First-principles data

ZrInSi2 in P4/mmm was studied in optB88-vdW, where its cell volume equals 75.05 Å³ and its number of atoms in the cell equals 4. Within DFT (r2SCAN), FeMg4Ni4Ru3Ti4 in No. 215 is found to have a unit cell volume (Z = 1) of 218.3 Å³. C2FeP2Ru3Sc2 in No. 8 was studied in DFT-PBEsol, where its conventional cell volume (20 atoms) equals 260.4 Å³ and its volume per atom equals 13.02 Å³. Within r2SCAN+rVV10, As2PoTe2 in No. 12 is found to have a volume of the conventional unit cell (Z = 4) of 595.4 Å³ and a volume per atom of 29.77 Å³.